{"formula": "sodium aurate", "sg": "Cmcm", "xc": "DFT-r2SCAN", "heat capacity per unit mass at constant volume and 298 K [J g⁻¹ K⁻¹]": 0.322}
{"formula": "Sb3O4F", "sg": "P2_1/c", "xc": "DFT-r2SCAN", "heat capacity per unit mass at constant volume and 298 K [J g⁻¹ K⁻¹]": 0.361}
{"formula": "MnGa2TeSe3", "sg": "P1", "xc": "r²SCAN+rVV10", "heat capacity per unit mass at constant volume and 298 K [J g⁻¹ K⁻¹]": 0.296}
{"formula": "alpha-cesium molybdate", "xc": "DFT-r2SCAN", "heat capacity per unit mass at constant volume and 298 K [J g⁻¹ K⁻¹]": 0.334}
{"formula": "LiLa2VO6", "sg": "P-1", "xc": "DFT-r2SCAN", "heat capacity per unit mass at constant volume and 298 K [J g⁻¹ K⁻¹]": 0.445}
{"formula": "Ni2ZrSnO6", "sg": "R3", "xc": "r²SCAN+U", "heat capacity per unit mass at constant volume and 298 K [J g⁻¹ K⁻¹]": 0.455}
{"formula": "In2(C2O4)(SeO3)2·4H2O", "sg": "P-1", "xc": "r²SCAN+rVV10", "heat capacity per unit mass at constant volume and 298 K [J g⁻¹ K⁻¹]": 0.634}
{"formula": "huntite-type thulium aluminum borate", "xc": "DFT-r2SCAN", "heat capacity per unit mass at constant volume and 298 K [J g⁻¹ K⁻¹]": 0.596}
{"formula": "CsPbPO4", "sg": "Pnma", "xc": "DFT-r2SCAN", "heat capacity per unit mass at constant volume and 298 K [J g⁻¹ K⁻¹]": 0.299}
{"formula": "ZnVSiO5", "sg": "P-1", "xc": "r²SCAN+U", "heat capacity per unit mass at constant volume and 298 K [J g⁻¹ K⁻¹]": 0.614}
{"formula": "ScCrV2O6", "sg": "P1", "xc": "r²SCAN+U", "heat capacity per unit mass at constant volume and 298 K [J g⁻¹ K⁻¹]": 0.627}
{"formula": "Pb3ZrTi2O9", "sg": "Cm", "xc": "DFT-r2SCAN", "heat capacity per unit mass at constant volume and 298 K [J g⁻¹ K⁻¹]": 0.321}